Simulation summary

PdPtBi$_{2}$ in P$\bar{3}$m1, #164; DFT (r2SCAN); cell volume (4 atoms) 91.32 Å³
HfZr$_{5}$C$_{5}$ in Cm, #8; DFT (r2SCAN); cell volume 313.1 Å³; number of formula units Z 2
Cs$_{2}$HgPo$_{2}$ in C2/m, #12; DFT (PBEsol); cell volume 513.6 Å³; number of atoms in the cell 10
HfO$_{2}$ in Pca2$_{1}$, #29; DFT (PBEsol); cell volume 132.2 Å³; number of formula units Z 4
FeAl in Pm$\bar{3}$m, #221; PET-OMat (a learned potential that was trained on PBE), at its own relaxed structure and not DFT's; cell volume (2 atoms) 23.76 Å³
Au in Fm$\bar{3}$m, #225; DFT (r2SCAN); cell volume 70.27 Å³; number of atoms in the cell 4
K$_{2}$CdZnF$_{6}$ in Fm$\bar{3}$m, #225; DFT (PBEsol); cell volume 598.6 Å³; number of formula units Z 4; volume per atom 14.97 Å³
HfSiCSn in P3m1, #156; DFT (PBE); cell volume (8 atoms) 152.7 Å³; volume per atom 19.09 Å³